Nd3TaO7 [No. 20] | r2SCAN | highest phonon frequency: 843 cm-1 | highest longitudinal phonon frequency at gamma: 843 cm-1 | mean phonon frequency: 313 cm-1 | Debye temperature of the mean phonon frequency: 600 K | widest phonon gap: 61 cm-1 | zero point energy: 58.2 meV/atom
β-Y5Mg24 | r2SCAN | highest phonon frequency: 287 cm-1 | mean phonon frequency: 168 cm-1 | Debye temperature of the mean phonon frequency: 323 K | widest phonon gap: 28 cm-1 | zero point energy: 31.3 meV/atom | isochoric specific heat at 298 K: 0.662 J/(g K)
SrCa2N2 [No. 164] | r2SCAN | highest phonon frequency: 535 cm-1 | highest longitudinal phonon frequency at gamma: 535 cm-1 | mean phonon frequency: 240 cm-1 | Debye temperature of the mean phonon frequency: 459 K | widest phonon gap: 0 cm-1 | zero point energy: 44.5 meV/atom
hR24-WB3 | r2SCAN | highest phonon frequency: 991 cm-1 | mean phonon frequency: 555 cm-1 | Debye temperature of the mean phonon frequency: 1065 K | widest phonon gap: 168 cm-1 | zero point energy: 103.2 meV/atom | isochoric specific heat at 298 K: 0.266 J/(g K)